First-principles data

| compound | space group | theory | λ at the reflectance dip [nm] | reflectance at the dip [%] |
|---|---|---|---|---|
| La4AuAsS2 | P2/m | r2SCAN+rVV10 | 570 | 18 |
| Y3BiS2 | P-3m1 | r²SCAN | 460 | 22 |
| Mg2Au4Al3 | Cmce | r²SCAN | 460 | 58 |
| Sr3Ni2Ge4 | C2/m | r²SCAN | 470 | 36 |
| Ca3Au4Ge4 | Immm | r²SCAN | 490 | 37 |
| ordered ScMg1.5Zn1.5 | R3m | r²SCAN | 500 | 49 |
| LaYAl2 | Fm-3m | r²SCAN | 520 | 59 |
| Mg5Ru | C2/m | r²SCAN | 630 | 53 |